stack of Ag$_3$Cu on rhenium on osmium (0001) at 190 °C under a strain of −0.2%; VASP (RPBE); d-band centre: -4.19 eV; lowest exchange energy with the second layer: 2.31 eV; CO adsorption energy: -0.568 eV; M-CO stretch of atop CO: 369 cm⁻¹; C-O stretch of atop CO: 2004 cm⁻¹
Pt(111)-supported Au$_3$Pd with an interlayer of Re (0 °C); VASP (RPBE); d-band centre: -3.75 eV; lowest exchange energy with the second layer: 0.14 eV; CO adsorption energy: -0.789 eV; M-CO stretch of atop CO: 379 cm⁻¹; CO coverage: 0.25 ML